DFT results

Calculations on AuPbAg$_{2}$Br$_{8}$ in P2/m with r²SCAN+rVV10 yield an EFG asymmetry (Ag) of 0.43, an electric field gradient V$_{zz}$ at Pb of -10.8 ×10²¹ V/m² and an EFG asymmetry (Pb) of 0.76.

Calculations on AgMgSc in I4mm with r²SCAN yield a R(450 nm) of 41 %, a R(550 nm) of 51 %, a R(633 nm) of 48 % and a R(650 nm) of 49 %.

With r²SCAN+rVV10, we obtain for a cubic GaP(110)/cubic Ge(100) junction, fit 4 a closest atomic contact across the interface of 2.31 Å and an interface dipole of 0.0441 eV.

With r²SCAN, we obtain for Sc6GaAl in P4/mmm a magnetization of 0.25 T and a spin polarisation P(E$_{F}$) of 63 %.

With r²SCAN+U, we obtain for Mn$_{8}$La$_{7}$BaO$_{24}$ in Pm$\bar{3}$m an average Bader volume of Ba of 20.4 Å³, an average Bader volume of La of 17.7 Å³, an average Bader volume of Mn of 7.0 Å³ and an average Bader volume of O of 11.5 Å³.

Calculations on CrAg$_{3}$F$_{7}$ in Cm with r²SCAN+U yield a magnetization of 0.16 T and a spin polarisation P(E$_{F}$) of 100 %.

With r²SCAN+rVV10, we obtain for C$_{18}$H$_{14}$N$_{2}$ in P2$_{1}$ a mean atomic volume of 9 Å3/atom.

With r²SCAN, we obtain for Ti$_{2}$NiTe$_{4}$ in C2/m (remark: metallic, and in good metals electrons carry most of the heat) a B/G ratio of 1.35, a longitudinal sound velocity of 3.72 km s⁻¹, a v$_{t}$ of 2.27 km s⁻¹, an average elastic wave velocity v$_{m}$ of 2.51 km s⁻¹, a θ$_{Debye}$ of 262 K and an amorphous limit of the lattice thermal conductivity of 0.56 W/m·K.

Calculations on VMnB2 in Pnma with r²SCAN yield a mean atomic volume of 9 Å3/atom.

Calculations on a κ-Mo$_{4}$Zr$_{9}$B(0001) slab (outermost layer a half-occupied layer of Mo, subsurface 3 Zr) with r²SCAN yield a surface energy γ of 2.3 J/m^2.

Calculations on Cd$_{3}$AsI$_{2}$Cl in Pm with r²SCAN+rVV10 yield an average Bader volume of Cd of 23.3 Å³, an average Bader volume of As of 31.4 Å³, an average Bader volume of I of 47.2 Å³ and an average Bader volume of Cl of 33.5 Å³.

Calculations on Ni$_{4}$Fe$_{3}$Hf$_{2}$ in C2/m with r²SCAN (remark: doubtful: it includes the strain energy of another functional's geometry) yield a ΔE$_{f}$ of -0.3 eV per atom.

With r²SCAN, we obtain for ReMg$_{3}$N$_{4}$ in Pmn2$_{1}$ a Re local moment of 0.37 Bohr magnetons.

Calculations on InBF4 in Pnma with r²SCAN yield an average vibrational frequency of the indium atoms of 50 cm⁻¹, an average vibrational frequency of the boron atoms of 889 cm⁻¹ and an average vibrational frequency of the fluorine atoms of 321 cm⁻¹.

With r²SCAN+rVV10, we obtain for C$_{16}$H$_{15}$BrN$_{2}$O$_{2}$ in P2$_{1}$ a shortest C–Br bond length of 1.91 Å.

Calculations on cubic AlAs(110) with a cubic Ge(110) overlayer with HSE (remark: this method missed its lab check) yield a conduction-band offset (Ge minus AlAs) of -0.07 eV. Experiment gives the interface of Ge with AlAs a conduction band offset of 0.55 eV (AlAs's edge is the higher, 300 K).